When Ca₂Au₆Zn₉ [P6/mmm] is calculated with r2SCAN meta-GGA, the cell volume is 324.5 Å³ and the number of atoms in the cell is 17.
We ran HSE06 hybrid DFT on SrZnAsF [P4/nmm] and found that its volume of the conventional unit cell (8 atoms) is 155.4 Å³ and its volume per atom is 19.43 Å³.
We ran GGA-PBE on GdPdSn [P6̄2m] and found that its conventional cell volume is 202.7 Å³ and its number of formula units Z is 3.
We ran PET-OMat-S (machine-learned potential) on Cs₂HfF₆ [P3̄m1] and found that its unit cell volume is 187.4 Å³, its number of atoms in the cell is 9 and its volume per atom is 20.82 Å³.
When DyYbMg6 [P4/mmm] is calculated with r2SCAN meta-GGA, the unit cell volume is 196.2 Å³ and the number of atoms in the cell is 8.
We ran MACE-MPA-0 (machine-learned potential) on Si4Ge2CSn [Cm] and found that its volume of the conventional unit cell (Z = 4) is 641.9 Å³ and its volume per atom is 20.06 Å³.
When AgHgSbSe3 [Cmc21] is calculated with r²SCAN+rVV10, the unit cell volume (24 atoms) is 636.5 Å³ and the volume per atom is 26.52 Å³.
When Hf4TiSSe9 [Cm] is calculated with rev-vdW-DF2, the cell volume is 718.3 Å³ and the number of formula units Z is 2.
We ran HISS on NiGe2 [Pnnm] and found that its unit cell volume (6 atoms) is 89.66 Å³ and its volume per atom is 14.94 Å³.
When MnCrGa₂ [Fm3̄m] is calculated with MACE-MPA-0 (machine-learned potential), the conventional cell volume is 227.9 Å³, the number of atoms in the cell is 16 and the volume per atom is 14.25 Å³.
We ran GGA-PBEsol on SnSi₂CGe₂ [Imm2] and found that its conventional cell volume is 228.2 Å³, its number of formula units Z is 2 and its volume per atom is 19.01 Å³.
When TiNb₈C₈ [P3̄1m] is calculated with r2SCAN meta-GGA, the volume of the conventional unit cell is 199.6 Å³ and the number of formula units Z is 1.
We ran HSE06+D3 on CaCuTeI [P3̄m1] and found that its cell volume V is 225.1 Å³ and its number of atoms in the cell is 8.
We ran GGA-PBEsol on Rh₃Ni₂Cu [P3m1] and found that its unit-cell volume (Z = 1) is 74.28 Å³.
When Ba₃(PO₄)₂ [R3̄m] is calculated with r²SCAN+rVV10, the volume of the conventional unit cell (hexagonal axes) is 565.1 Å³ and the number of atoms in the cell is 39.
We ran r2SCAN meta-GGA on Y₂NiZn [P4/mmm] and found that its cell volume (Z = 1) is 83.21 Å³.
When CoPtO2 [R-3m] is calculated with r2SCAN meta-GGA, the unit cell volume (hexagonal axes, 12 atoms) is 122.8 Å³.
We ran MACE-MPA-0 (machine-learned potential) on SnPbGe₂ [Pmc2₁] and found that its unit cell volume is 241.9 Å³, its number of formula units Z is 2 and its volume per atom is 30.24 Å³.
We ran PBE+D3+SOC on NaCd₂Ga [F4̄3m] and found that its cell volume V (Z = 4) is 348.7 Å³.
We ran r2SCAN meta-GGA on Ti₃Cu [Pm3̄n] and found that its cell volume V is 123.4 Å³, its number of formula units Z is 2 and its volume per atom is 15.42 Å³.
We ran GGA-PBEsol on Au2SnCuIn2 [P-4m2] and found that its volume of the conventional unit cell is 130.0 Å³, its number of atoms in the cell is 6 and its volume per atom is 21.67 Å³.
When CuS [P63mc] is calculated with DFT-LDA, the unit cell volume (Z = 8) is 265.1 Å³.
We ran r2SCAN meta-GGA on Rb₂ScInSe₄ [R3̄m] and found that its volume of the unit cell (hexagonal axes) is 678.0 Å³ and its number of atoms in the cell is 24.
We ran PET-OMAD-S (machine-learned potential) on K₃SeH [Pm3̄m] and found that its unit cell volume (Z = 1) is 132.0 Å³ and its volume per atom is 26.40 Å³.